First-principles data

We ran r²SCAN+rVV10 on a film of NiSi₂(110) on Ca₃BiN(110) and found that its shortest nearest-neighbour distance across the interface is 2.63 angstrom.
When a film of PtSi(100) on CuSbS₂(001) is calculated with r²SCAN+rVV10, the shortest nearest-neighbour distance across the interface is 2.19 angstrom and the interfacial dipole energy is 0.951 eV.
When Pm-3m ScAl3(100) on Fm-3m PbTe(100) is calculated with r²SCAN+rVV10, the shortest nearest-neighbour distance across the interface is 2.81 angstrom.
We ran r²SCAN+rVV10 on a film of Ta(110) on hexagonal BN(0001) and found that its shortest nearest-neighbour distance across the interface is 2.29 angstrom and its interfacial dipole energy is 1.53 eV.
When a film of Ag(110) on C-type Pr₂O₃(110) is calculated with r²SCAN+rVV10, the shortest nearest-neighbour distance across the interface is 2.23 angstrom and the interfacial dipole energy is 2.03 eV.
We ran r²SCAN+rVV10 on a film of MoP(10-10) on In₂O₃(100) and found that its shortest nearest-neighbour distance across the interface is 1.57 angstrom and its interfacial dipole energy is -0.32 eV.
We ran r²SCAN+rVV10 on a film of SrHg(110) on SiGe(110) and found that its shortest nearest-neighbour distance across the interface is 2.86 angstrom and its interfacial dipole energy is -2.13 eV.
When a film of Ti₂AlC(0001) on rhombohedral Al₂O₃(0001) is calculated with r²SCAN+rVV10, the shortest nearest-neighbour distance across the interface is 2.52 angstrom and the interfacial dipole energy is 1.89 eV.
When Fm-3m Al(110) on Fddd Sc2Te3(001) is calculated with r²SCAN+rVV10, the shortest nearest-neighbour distance across the interface is 2.73 angstrom and the interfacial dipole energy is -0.56 eV.